First-principles data

Formula, Symmetry, Functional, Conventional cell volume (4 atoms) [Å³]
S1 Se1 Sr2, "P4/mmm, tetragonal", optB86b-vdW, 115.0